Calculated properties

- Ni3Pd3FeMn [P-4m2]: PET-OMat-S (machine-learned potential) cell volume (Z = 1) 104.8 Å³
- In2GaAlO6 [P-6m2]: GGA-PBEsol unit cell volume (10 atoms) 112.6 Å³